Simulation summary

* Ga3Al3N4As2 (P3m1): PET-OMat-S (machine-learned potential) conventional cell volume 176.0 Å³, number of formula units Z 1
* RbZnPS4 (P2_1/m): r2SCAN+rVV10 conventional cell volume 351.7 Å³, number of formula units Z 2